Simulation summary

compound	symmetry	functional	volume of the conventional unit cell [Å³]	number of formula units Z
Sc2Pd3Au4	C2/m	DFT-HSE06	304.8	2
NaVO2(OH)2	Fdd2	DFT-r2SCAN	702.7	8